First-principles data

Task: estimate the r2SCAN+rVV10 with HSE06 band edges result for NaN₃(011̄2) deposited on La₄Ti₃O₁₂(101̄4).
Answer: valence offset (film less substrate) 0.31 eV and conduction offset (film less substrate) 1.05 eV